First-principles data

r²SCAN run on Na2PdP2O7 in C2/c, at 300 K finished: upper cut-off frequency enclosing 50% of the integrated spectral thermal conductivity κ(ω) for 100 nm grains = 52 1/cm, upper cut-off frequency enclosing 90% of the integrated spectral thermal conductivity κ(ω) for 100 nm grains = 212 1/cm
HSE run on Mo3Ir2Cu3 in Amm2 (remark: doubtful: it includes the strain energy of another functional's geometry) finished: formation energy per atom = 0.21 eV/atom
r2SCAN+rVV10 shifted to the HSE06 gap run on Cs2NaTlBi2 in Ibam finished: computed absorption onset energy minus bandgap = 0.33 eV, lowest photon energy with direct absorption coefficient α_dir ≥ 10 μm⁻¹ = 1.22 eV, α_direct at λ = 589 nm = 33 per μm, limiting efficiency of a 0.5-micrometre-thick solar cell based on the direct absorption spectrum = 10.2 %
r2SCAN+rVV10 run on Y6InTe5 in C2/m finished: main component V_zz of the EFG tensor at In = 0.64 ×10²¹ V/m², (V_xx − V_yy)/V_zz at the In site = 0.40, modulus of the indium nuclear quadrupole coupling e²Qq/h = 12.0 MHz, max. NQR freq. (In) = 1.98 MHz
r2SCAN+rVV10 run on a-La2O3-Nb2O5 (molar ratio 63:37) (remark: a learned potential made the glass) finished: Cahill-Watson-Pohl minimum thermal conductivity at room temperature = 0.77 W/m·K, high-T Cahill-Watson-Pohl minimum thermal conductivity = 0.84 W/m·K, v_L = 4.60 km s⁻¹, transverse sound speed c_T = 2.32 km s⁻¹
r2SCAN with spin–orbit coupling run on Cs2PtI6 (cesium platinum iodide) in Fm-3m, hole carriers (remark: The undoped crystal's own electrons and holes change the coefficient by 10 μV/K or more up to 10¹⁹ per cm³ at 600 K and up to 10²⁰ at 900 K, and the second set's often at heavier doping and lower temperature too. Those values, of which some even have their sign reversed, hang on the gap, and on giving electrons and holes the same relaxation time. r2SCAN usually makes a gap too narrow. HSE06 gives these bands a gap of 1.04 eV) finished: S (900 K, doping 1e+18 cm⁻³) = -191 μV/K, S (900 K, doping 1e+19 cm⁻³) = -37 μV/K, S (900 K, doping 1e+20 cm⁻³) = 331 μV/K, S (900 K, doping 1e+21 cm⁻³) = 178 μV/K
r²SCAN run on Y6CoS4 in Cmcm finished: magnetization = 0.054 T, degree of spin polarisation at the Fermi energy = 3 %
r2SCAN with HSE06 band edges run on ZnAl2S4 (zinc thioaluminate) in Fd-3m, europium replacing zinc finished: zero-phonon line energy E_ZPL for capture of an electron by the defect with charge +1 = 2.22 eV, Franck-Condon shift d_FC for capture of an electron by a center of charge +1 = 0.28 eV, mean phonon energy ħω for electron capture at q = +1 = 30 meV, classical barrier for electron capture by multiphonon emission at a center of charge +1 = 3.32 eV, E_em (radiative e⁻ capture, initial charge +1) = 1.94 eV, emission FWHM at room temperature for electron capture in charge state +1 = 0.30 eV
r2SCAN+rVV10 run on NaLiCeSe3 in P21/m finished: Ce 5d orbital occupancy per atom = 2.2, Ce 4f orbital occupancy per atom = 1.0, VBM-referenced center of mass of the occupied Ce 4f partial DOS = -0.69 eV, Se 4p orbital occupancy per atom = 4.7, VBM-referenced center of mass of the occupied Se 4p partial DOS = -1.39 eV
r2SCAN with spin–orbit coupling run on ordered Sr0.75Ca0.25Se in Cmmm, electrons in the conduction band finished: S (300 K, doping 1e+18 cm⁻³) = -493 μV/K, S (300 K, doping 1e+19 cm⁻³) = -297 μV/K, S (300 K, doping 1e+20 cm⁻³) = -123 μV/K, S (300 K, doping 1e+21 cm⁻³) = -31 μV/K
r2SCAN+rVV10 run on AlCr2Te4 in Fd-3m finished: Al 3p orbital occupancy per atom = 1.8, Cr 3d orbital occupancy per atom = 4.8, mean energy of the filled chromium 3d states measured from the Fermi level = -2.58 eV, Te 5s orbital occupancy per atom = 1.7, mean energy of the filled tellurium 5s states measured from the Fermi level = -11.95 eV, Te 5p orbital occupancy per atom = 4.5
r2SCAN with spin–orbit coupling run on ordered Mg0.2Cd0.8O in I4/m finished: band gap E_g including spin-orbit coupling (r2SCAN) = 0.54 eV